Simulation summary

Crystal & Symmetry & Method & Calculated band-gap energy [eV] \\
\hline
pyrite-type MgSe$_2$ & Pa-3, #205 & DD-r2SCANH with spin-orbit coupling & 3.0 \\